{"compound": "MnCoRuSn", "space_group": "No. 216", "method": "r2SCAN meta-GGA", "E_hull [meV/atom]": 39, "cohesive energy per atom [eV atom⁻¹]": 4.52, "density of states at the Fermi level [per eV per atom]": 0.31, "unenhanced Sommerfeld coefficient γ [mJ/(mol K²)]": 2.92, "mass density [g/cm³]": 9.55, "SOC-corrected formation energy [eV atom⁻¹]": -0.143}
{"compound": "AgZn3ScSe5", "space_group": "No. 156", "method": "PET-MAD, harmonic, at constant volume, on a structure that the potential relaxed and DFT didn't", "lattice specific heat C_v at 298 K (harmonic phonons, ML potential) [J/(mol K)]": 238}
{"compound": "Pd5B", "space_group": "P21/c", "method": "r2SCAN meta-GGA", "E_hull [meV/atom]": 0.0, "cohesive energy per atom [eV atom⁻¹]": 4.68, "density of states at the Fermi level [per eV per atom]": 0.31, "unenhanced Sommerfeld coefficient γ [mJ/(mol K²)]": 4.38, "mass density [g/cm³]": 10.86}
{"compound": "Hf3Nb3Si2", "space_group": "R32", "system": "1 + 1 superlattice", "method": "PBEsol+DMFT", "γ_el [mJ/(mol K²)]": 24.216}
{"compound": "LiBeVO4", "space_group": "No. 82", "method": "r²SCAN, harmonic", "r2SCAN ratio of the top to the bottom of the first phonon gap (1 if gapless)": 1.29, "r2SCAN-calculated energy of zero-point motion [meV/atom]": 87.3, "lattice vibrational entropy (r2SCAN, T = 298 K) [J/(mol K)]": 101.5}
{"compound": "rutile VO2", "space_group": "P42/mnm", "system": "at 2.5 GPa", "method": "PBEsol+DMFT", "γ_el [mJ/(mol K²)]": 19.416}
{"compound": "Cu5Zn8 with 4 of 10 Cu atoms replaced by Pt", "method": "r2SCAN meta-GGA", "relative volume of formation [%]": -2.01, "formation enthalpy [eV/atom]": -0.294, "energy above competing phases [eV/atom]": 0.0034}
{"compound": "Al", "space_group": "No. 166", "method": "r2SCAN meta-GGA", "E_hull [meV/atom]": 24, "cohesive energy per atom [eV atom⁻¹]": 3.57, "density of states at the Fermi level [per eV per atom]": 0.38, "unenhanced Sommerfeld coefficient γ [mJ/(mol K²)]": 0.89, "mass density [g/cm³]": 2.80, "measured": "Al (cubic, Fm-3m): density = 2.7 g/cm³ (293 K); Al (face-centered cubic, Fm-3m): Sommerfeld coefficient = 1.35 mJ/(mol K²); Al (fcc, Fm-3m): cohesive energy = 324 kJ/mol, or 3.36 eV per atom (0 K)"}
{"compound": "EuInAs", "space_group": "No. 129", "method": "r²SCAN+rVV10", "E_hull [meV/atom]": 0.0, "cohesive energy per atom [eV atom⁻¹]": 3.71, "density of states at the Fermi level [per eV per atom]": 0.63, "unenhanced Sommerfeld coefficient γ [mJ/(mol K²)]": 4.44, "mass density [g/cm³]": 6.91}
{"compound": "Sr2Au4GeSi3", "space_group": "No. 115", "method": "r2SCAN meta-GGA", "E_hull [meV/atom]": 36, "cohesive energy per atom [eV atom⁻¹]": 4.02, "density of states at the Fermi level [per eV per atom]": 0.35, "unenhanced Sommerfeld coefficient γ [mJ/(mol K²)]": 8.3, "mass density [g/cm³]": 9.13, "SOC-corrected formation energy [eV atom⁻¹]": -0.526}
{"compound": "UScPt6", "space_group": "No. 123", "method": "r2SCAN meta-GGA", "E_hull [meV/atom]": 0.0, "cohesive energy per atom [eV atom⁻¹]": 6.45, "density of states at the Fermi level [per eV per atom]": 0.43, "unenhanced Sommerfeld coefficient γ [mJ/(mol K²)]": 8.00, "mass density [g/cm³]": 17.97, "SOC-corrected formation energy [eV atom⁻¹]": -0.985}
{"compound": "Sc3Ni2Zn", "space_group": "No. 123", "method": "PBEsol+DMFT", "γ_el [mJ/(mol K²)]": 10.986}